Calculated properties

crystal & space group & theory & remark & result \\
\hline
Cu$_{4}$Ac$_{4}$O$_{4}$SeS$_{3}$ & I4mm & HSE & - & volume of the conventional unit cell 592.7 Å³; number of formula units Z 2; volume per atom 18.52 Å³ \\
Au4AgIn & Cmmm & GGA-PBEsol & - & unit cell volume 211.7 Å³; number of formula units Z 2 \\
CdCl$_{2}$ & R$\bar{3}$m & PET-MAD-S 1.6+D3(BJ) (machine-learned potential) & - & unit-cell volume (hexagonal axes) 222.1 Å³; number of atoms in the cell 9 \\
Nb$_{2}$Ta$_{3}$MoC$_{3}$ & P3m1 & r²SCAN & - & unit-cell volume 123.2 Å³; number of formula units Z 1 \\
TlHg3O2 & Pmma & MACE-MPA-0 (machine-learned potential) & doubtful: it relaxed to a cell whose proportions differ from the given one's by over 8% & conventional cell volume (Z = 2) 275.3 Å³ \\
BiLiOS & P4/nmm & r2SCAN+D4 & - & unit cell volume 144.4 Å³; number of formula units Z 2 \\
MoTiSSe$_{3}$ & P3m1 & PBE+D3(BJ) & - & volume of the unit cell (6 atoms) 117.9 Å³ \\
Fe$_{3}$RuW$_{2}$ & Ama2 & MACE-MPA-0 (machine-learned potential) & - & cell volume (Z = 4) 308.3 Å³ \\
Pd$_{3}$Fe & I4/mmm & EAM (force field) & - & unit cell volume (Z = 2) 112.1 Å³ \\
NiPdP & P$\bar{6}$2m & rMS-RPBEl & - & conventional cell volume (9 atoms) 111.4 Å³ \\
Pb$_{7}$S$_{5}$SeTe & R3m & DFT-LDA & - & volume of the conventional unit cell (hexagonal axes) 1086 Å³; number of atoms in the cell 42 \\
Ga$_{2}$Ir$_{2}$La & P4/nmm & PET-OMAD-S (machine-learned potential) & - & unit cell volume (Z = 2) 185.5 Å³; volume per atom 18.55 Å³ \\
Mn$_{3}$Si & Pm$\bar{3}$n & HSE & doubtful & cell volume V 123.6 Å³; number of atoms in the cell 8; volume per atom 15.45 Å³ \\
In$_{2}$SbSe$_{2}$ & C2/m & r2SCAN+rVV10 & - & volume of the unit cell (20 atoms) 564.8 Å³ \\
ZrPr$_{2}$Cs$_{2}$Se$_{6}$ & C2/m & r2SCAN+rVV10 & - & conventional cell volume (Z = 2) 771.8 Å³ \\
Mn$_{3}$YO$_{6}$ & C2/m & r2SCAN+U+rVV10 & - & volume of the unit cell 249.8 Å³; number of formula units Z 2; volume per atom 12.49 Å³ \\
PbGeSe2 & I41/amd & rev-vdW-DF2 & - & cell volume V 416.1 Å³; number of formula units Z 4; volume per atom 26.01 Å³ \\
rutile VO2 & P42/mnm & GGA-PBEsol & - & cell volume 58.28 Å³; number of atoms in the cell 6 \\
Cd4SSeTe2 & Pmm2 & GGA-PBEsol & - & unit cell volume 191.8 Å³; number of formula units Z 1; volume per atom 23.98 Å³ \\
Al$_{8}$PtHgGd$_{2}$Ge$_{4}$ & C2/m & r²SCAN & - & unit-cell volume (32 atoms) 642.2 Å³ \\
InZnAgZr & P4mm & HISS & - & unit cell volume 75.75 Å³; number of atoms in the cell 4 \\
AuClF & C2/c & HSE06+D3(BJ) & - & unit cell volume 237.7 Å³; number of formula units Z 4 \\
Ga$_{3}$In$_{2}$As$_{4}$Sb & Imm2 & r²SCAN & - & volume of the conventional unit cell (20 atoms) 523.5 Å³ \\
W$_{2}$S$_{3}$Se & Pm & PBE+D3(BJ) & - & volume of the conventional unit cell 107.8 Å³; number of formula units Z 1; volume per atom 17.97 Å³ \\